Rb2Na2GeS4 in C2/c | r²SCAN+rVV10 | n(Rb 4p) per atom summed over filled states: 6.0 | occupied Rb 4p band centre relative to the VBM: -10.17 eV | n(Ge 4s) per atom summed over filled states: 1.2 | occupied Ge 4s band centre relative to the VBM: -9.44 eV | n(Ge 4p) per atom summed over filled states: 2.2 | n(S 3p) per atom summed over filled states: 5.0
Ca3Pt2In2 in Pbcm | DFT-r2SCAN | n(Pt 5d) per atom summed over filled states: 9.3 | DOS-weighted average of E − EF over occupied Pt 5d states: -3.06 eV | n(In 5s) per atom summed over filled states: 1.5 | DOS-weighted average of E − EF over occupied In 5s states: -5.58 eV | n(In 5p) per atom summed over filled states: 2.8 | DOS-weighted average of E − EF over occupied In 5p states: -2.09 eV
Ti3Cu4Al2 in P-3m1 | DFT-r2SCAN | n(Ti 3d) per atom summed over filled states: 3.0 | DOS-weighted average of E − EF over occupied Ti 3d states: -1.95 eV | n(Cu 3d) per atom summed over filled states: 9.7 | DOS-weighted average of E − EF over occupied Cu 3d states: -3.81 eV | n(Al 3p) per atom summed over filled states: 2.9 | DOS-weighted average of E − EF over occupied Al 3p states: -3.29 eV
aluminum antimonide in P4_2/mnm | r²SCAN+rVV10 | n(Al 3p) per atom summed over filled states: 1.9 | n(Sb 5s) per atom summed over filled states: 1.4 | occupied Sb 5s band centre relative to the VBM: -9.46 eV | n(Sb 5p) per atom summed over filled states: 3.7 | occupied Sb 5p band centre relative to the VBM: -2.56 eV
Pb2TeO6 in P-31c | DFT-r2SCAN | n(Te 5p) per atom summed over filled states: 1.3 | occupied Te 5p band centre relative to the VBM: -5.57 eV | n(O 2p) per atom summed over filled states: 4.9 | occupied O 2p band centre relative to the VBM: -2.86 eV
AgBiFe2O6(O2) in P1 | r²SCAN+U | n(Ag 4d) per atom summed over filled states: 9.2 | occupied Ag 4d band centre relative to the VBM: -4.11 eV | n(Bi 6s) per atom summed over filled states: 1.7 | occupied Bi 6s band centre relative to the VBM: -8.41 eV | n(Bi 6p) per atom summed over filled states: 1.2 | occupied Bi 6p band centre relative to the VBM: -4.12 eV
Ir6ZnGa5 in Immm | DFT-r2SCAN | n(Ir 5d) per atom summed over filled states: 8.2 | DOS-weighted average of E − EF over occupied Ir 5d states: -3.52 eV | n(Zn 3d) per atom summed over filled states: 10 | DOS-weighted average of E − EF over occupied Zn 3d states: -7.76 eV | n(Ga 4s) per atom summed over filled states: 1.0 | DOS-weighted average of E − EF over occupied Ga 4s states: -8.72 eV
Zr2Pt9Bi in P4/mmm | DFT-r2SCAN | n(Zr 4d) per atom summed over filled states: 2.8 | DOS-weighted average of E − EF over occupied Zr 4d states: -4.25 eV | n(Pt 5d) per atom summed over filled states: 9.0 | DOS-weighted average of E − EF over occupied Pt 5d states: -3.82 eV | n(Bi 6s) per atom summed over filled states: 1.8 | DOS-weighted average of E − EF over occupied Bi 6s states: -11.76 eV
Ba4Ag in I4/m | DFT-r2SCAN | n(Ba 5p) per atom summed over filled states: 6.0 | DOS-weighted average of E − EF over occupied Ba 5p states: -14.63 eV | n(Ag 4d) per atom summed over filled states: 9.9 | DOS-weighted average of E − EF over occupied Ag 4d states: -4.69 eV
CeNiC2 in Amm2 | DFT-r2SCAN | n(Ce 5d) per atom summed over filled states: 2.1 | DOS-weighted average of E − EF over occupied Ce 5d states: -3.60 eV | n(Ce 4f) per atom summed over filled states: 1.1 | DOS-weighted average of E − EF over occupied Ce 4f states: -0.80 eV | n(Ni 3d) per atom summed over filled states: 8.6 | DOS-weighted average of E − EF over occupied Ni 3d states: -2.80 eV
NaErO2 in C2/c | DFT-r2SCAN | n(Er 5d) per atom summed over filled states: 1.3 | occupied Er 5d band centre relative to the VBM: -1.84 eV | n(O 2p) per atom summed over filled states: 5.0 | occupied O 2p band centre relative to the VBM: -1.22 eV
Li3Mg5PbBi3 in R3m | r²SCAN+rVV10 | n(Pb 6s) per atom summed over filled states: 1.7 | occupied Pb 6s band centre relative to the VBM: -9.07 eV | n(Pb 6p) per atom summed over filled states: 4.6 | occupied Pb 6p band centre relative to the VBM: -2.09 eV | n(Bi 6s) per atom summed over filled states: 1.8 | occupied Bi 6s band centre relative to the VBM: -11.07 eV
NaBiSn2S4 in Fmm2 | DFT-r2SCAN | n(S 3p) per atom summed over filled states: 4.7 | DOS-weighted average of E − EF over occupied S 3p states: -3.73 eV
LaCuMgFeO6 in Pc | r²SCAN+U | n(La 5d) per atom summed over filled states: 1.2 | occupied La 5d band centre relative to the VBM: -2.99 eV | n(La 4f) per atom summed over filled states: 0.2 | occupied La 4f band centre relative to the VBM: -1.95 eV | n(Cu 3d) per atom summed over filled states: 9.1 | occupied Cu 3d band centre relative to the VBM: -3.89 eV
In2Zr2TiS6 in C2/m | DFT-r2SCAN | n(In 5s) per atom summed over filled states: 1.7 | DOS-weighted average of E − EF over occupied In 5s states: -4.14 eV | n(In 5p) per atom summed over filled states: 1.0 | n(Zr 4d) per atom summed over filled states: 2.7 | n(Ti 3d) per atom summed over filled states: 2.7 | DOS-weighted average of E − EF over occupied Ti 3d states: -2.64 eV
La3NiAl in P4_2/mnm | DFT-r2SCAN | n(Al 3p) per atom summed over filled states: 2.1 | DOS-weighted average of E − EF over occupied Al 3p states: -1.58 eV
Rb2Zn3PuF12 in C2/m | r²SCAN+U | n(Pu 5f) per atom summed over filled states: 4.6 | occupied Pu 5f band centre relative to the VBM: -1.91 eV | n(F 2p) per atom summed over filled states: 5.7 | occupied F 2p band centre relative to the VBM: -3.01 eV
Eu(CO3)F in C2 | DFT-r2SCAN | n(O 2p) per atom summed over filled states: 4.7 | occupied O 2p band centre relative to the VBM: -3.26 eV | n(F 2p) per atom summed over filled states: 5.5 | occupied F 2p band centre relative to the VBM: -3.77 eV
Pd7Bi2Te2 in C2/m | DFT-r2SCAN | n(Pd 4d) per atom summed over filled states: 9.4 | DOS-weighted average of E − EF over occupied Pd 4d states: -2.81 eV | n(Bi 6s) per atom summed over filled states: 1.8 | DOS-weighted average of E − EF over occupied Bi 6s states: -11.10 eV | n(Bi 6p) per atom summed over filled states: 3.0 | DOS-weighted average of E − EF over occupied Bi 6p states: -3.69 eV
paralstonite barium calcium carbonate | DFT-r2SCAN | n(Ba 5p) per atom summed over filled states: 6.0 | occupied Ba 5p band centre relative to the VBM: -10.45 eV | n(C 2p) per atom summed over filled states: 1.4 | occupied C 2p band centre relative to the VBM: -5.94 eV | n(O 2p) per atom summed over filled states: 4.9 | occupied O 2p band centre relative to the VBM: -3.08 eV
AgRhF7 in Pnma | DFT-r2SCAN | n(Ag 4d) per atom summed over filled states: 9.3 | occupied Ag 4d band centre relative to the VBM: -2.16 eV | n(Rh 4d) per atom summed over filled states: 6.3 | occupied Rh 4d band centre relative to the VBM: -4.74 eV | n(F 2p) per atom summed over filled states: 5.5 | occupied F 2p band centre relative to the VBM: -3.41 eV
Mg5Pd2Zn5 in Immm | DFT-r2SCAN | n(Pd 4d) per atom summed over filled states: 9.6 | DOS-weighted average of E − EF over occupied Pd 4d states: -3.42 eV | n(Zn 3d) per atom summed over filled states: 10 | DOS-weighted average of E − EF over occupied Zn 3d states: -7.52 eV
Na2HgF6 in Pnnm | DFT-r2SCAN | n(Hg 5d) per atom summed over filled states: 9.2 | occupied Hg 5d band centre relative to the VBM: -5.47 eV | n(F 2p) per atom summed over filled states: 5.6 | occupied F 2p band centre relative to the VBM: -1.73 eV
La2In5Ge in Pbam | DFT-r2SCAN | n(La 5d) per atom summed over filled states: 2.5 | DOS-weighted average of E − EF over occupied La 5d states: -2.24 eV | n(La 4f) per atom summed over filled states: 0.1 | DOS-weighted average of E − EF over occupied La 4f states: -1.18 eV | n(In 5s) per atom summed over filled states: 1.2 | DOS-weighted average of E − EF over occupied In 5s states: -5.15 eV